## Cu3MgLa2Ge4 in P-4m2
r2SCAN meta-GGA results
electric field gradient Vzz at La: 6.47 ×10²¹ V/m²
electric field gradient asymmetry η at the lanthanum nucleus: 0.05
absolute value of eQV_zz/h at the lanthanum nucleus: 32.2 MHz
highest-frequency La NQR line: 6.90 MHz
electric field gradient Vzz at Mg: -0.63 ×10²¹ V/m²
electric field gradient asymmetry η at the magnesium nucleus: 0.00

## Rb2BiMoO8P in Ibca
r2SCAN meta-GGA results
electric field gradient Vzz at P: 1.51 ×10²¹ V/m²
electric field gradient asymmetry η at the phosphorus nucleus: 0.28

## AcCo3Tl2F12 in R-3
r2SCAN+U results
electric field gradient Vzz at Tl: -8.68 ×10²¹ V/m²
electric field gradient asymmetry η at the thallium nucleus: 0.00
electric field gradient Vzz at Co: 8.79 ×10²¹ V/m²
electric field gradient asymmetry η at the cobalt nucleus: 0.99
absolute value of eQV_zz/h at the cobalt nucleus: 89.3 MHz
highest-frequency Co NQR line: 17.1 MHz

## W3Nb in P4/mmm
r2SCAN meta-GGA results
electric field gradient Vzz at Nb: -0.87 ×10²¹ V/m²
electric field gradient asymmetry η at the niobium nucleus: 0.00
absolute value of eQV_zz/h at the niobium nucleus: 6.70 MHz
highest-frequency Nb NQR line: 1.12 MHz